Cu2MnSiSe4 (Pmn21) was studied in r2SCAN+rVV10, where its net magnetization equals 0.0 μ_B/atom.
Na6CdCl8 (Fm-3m) was studied in r²SCAN, where its net magnetization equals 0.0 μ_B/atom.